Calculated properties

[r²SCAN] (001)-oriented ZnNi₂O₅ surface (C2/m, No. 12), top layer NiO, then O: vacuum work function = 6.00 eV
[vdW-DF2] (001)-oriented CoLaSr surface (Cmcm, No. 63), film thickness 9.8 Å: vacuum work function = 1.21 eV